First-principles data

Task: estimate the r2SCAN result for SrReF6 (space group R-3).
Answer: net spin moment 0.38 Bohr magnetons per atom

Task: estimate the r2SCAN result for Nb2CuC (space group P63/mmc).
Answer: D(E_F) 0.64 per eV per atom

Q: What does HSE06+SOC give for hole transport in indium oxyhydroxide (space group No. 31)?
A: The Seebeck coefficient at 600 K and a carrier concentration of 1e+18 cm⁻³ is 840 μV/K, the Seebeck coefficient at 600 K and a carrier concentration of 1e+19 cm⁻³ is 642 μV/K, the Seebeck coefficient at 600 K and a carrier concentration of 1e+20 cm⁻³ is 445 μV/K and the Seebeck coefficient at 600 K and a carrier concentration of 1e+21 cm⁻³ is 262 μV/K.

Task: estimate the PBEsol result for La6Al2O (space group Fm-3m) (-0.75% uniaxial strain along [110]).
Answer: softest optical mode frequency at q = 0 (negative if unstable) 17.19 cm^-1

Task: estimate the optB88-vdW result for monoclinic benzene (C6H6) ((001) biaxial strain, ε = +1.5%) (remark: doubtful).
Answer: direction-averaged hole mass m_h (harmonic mean) 2.818 m0

Task: estimate the r2SCAN result for the Pt-Ag-In compound Pt2AgIn4 (space group No. 166).
Answer: hyperbolic window width 0.00 eV and mean imaginary part of the interband dielectric function from 800 to 2500 nm 41

Q: What does MACE-MPA-0+D3(BJ) (machine-learned potential) give for CuC4N2H4Cl2 (space group No. 12) (pressure: 3 GPa)?
A: The softest optical mode frequency at q = 0 (negative if unstable) is 108.5 cm^-1.

Task: estimate the an independent-particle absorption spectrum (r2SCAN+rVV10, shifted to HSE06's gap) result for the indium gallium telluride In6Ga4Te25 (space group No. 82).
Answer: computed absorption onset offset E_onset − E_g 0.05 eV